Calculated properties

compound  space group  theory  result
rock-salt LaN  Fm-3m  RPBE  unit-cell volume (8 atoms) 154.0 Å³
CdHgZn$_{2}$Te$_{4}$  P$\bar{4}$2m, #111  PET-OMAD-S (machine-learned potential)  unit cell volume 248.7 Å³; number of formula units Z 1
UAsSe  I4/mmm, #139  r2SCAN meta-GGA  cell volume V (Z = 4) 277.1 Å³; volume per atom 23.09 Å³
KTl$_{2}$TaSe$_{4}$  I$\bar{4}$2m, #121  GGA-PBEsol  conventional cell volume (16 atoms) 482.0 Å³; volume per atom 30.12 Å³
Cs$_{2}$HAuCl$_{6}$  I4/mmm, #139  r2SCAN meta-GGA  unit cell volume 577.2 Å³; number of formula units Z 2
Ta$_{2}$Pd  Fmmm, #69  r2SCAN meta-GGA  unit cell volume 200.9 Å³; number of atoms in the cell 12
V3W3Mo2  Immm  r2SCAN meta-GGA  unit cell volume 235.7 Å³; number of formula units Z 2
HfZrS$_{2}$Se$_{2}$  C2/m, #12  rev-vdW-DF2  volume of the unit cell (12 atoms) 284.7 Å³